| Formula | Space group | Case | Method | Lattice thermal conductivity κL for 100 nm grains [W/mK] | CV/V [MJ/(m³ K)] |
|---|---|---|---|---|---|
| BaMgP2O7 (barium magnesium diphosphate) | P21/c | T/K = 300 | r2SCAN | 1.2 | 2.02 |
| Cs2Al2O(AsO4)2 | P-1 | T/K = 300 | r2SCAN | 1.1 | 1.69 |